CSi5N8 (space group R-3m) by GFN1-xTB (tight binding) -> unit-cell volume (hexagonal axes) 355.1 Å³, number of formula units Z 3
Mg6ZnAl (space group Pm-3) by r²SCAN+D3(BJ) -> unit-cell volume (8 atoms) 159.1 Å³
rutile-type iridium(IV) oxide by PBE -> unit-cell volume 65.02 Å³, number of formula units Z 2
ZrNi8 (space group I4/mmm) by PBEsol -> unit-cell volume 204.5 Å³, number of atoms in the cell 18
Fe2Pd3Ni (space group C2/m) by EAM (force field) -> unit-cell volume (Z = 2) 159.4 Å³
barium orthothiosilicate (Ba2SiS4) (space group Pnma) by r²SCANh -> unit-cell volume 893.5 Å³, number of formula units Z 4
sulfur(II) bromide (SBr2) (space group Fdd2) by r²SCAN+rVV10 -> unit-cell volume 755.3 Å³, number of formula units Z 8
CuInSb (space group P3m1) by SevenNet-l3i5 (machine-learned potential) -> unit-cell volume (3 atoms) 71.49 Å³, volume per atom 23.83 Å³
PtAg (space group P63/mmc) by LDA -> unit-cell volume (4 atoms) 60.81 Å³
CaZn2Ga3 (space group P6/mmm) by HSE06 -> unit-cell volume 116.2 Å³, number of atoms in the cell 6
Sn4Se3S3 (space group P2/m) by rVV10 -> unit-cell volume 255.9 Å³, number of formula units Z 1
Zn3AsCl2I (space group Pm) by PBEsol -> unit-cell volume 186.7 Å³, number of formula units Z 1
KTaB2O6 (space group Pmn21) by r2SCAN -> unit-cell volume 269.6 Å³, number of atoms in the cell 20
Ce2TiO6 (space group P-3m1) by MACE-MPA-0 (machine-learned potential) -> unit-cell volume (9 atoms) 109.9 Å³
orthorhombic manganese monophosphide (space group Pnma) by PBE -> unit-cell volume 96.49 Å³, number of formula units Z 4, volume per atom 12.06 Å³
ZrTiGe2Si2 (space group F222) by PBE -> unit-cell volume 393.3 Å³, number of formula units Z 4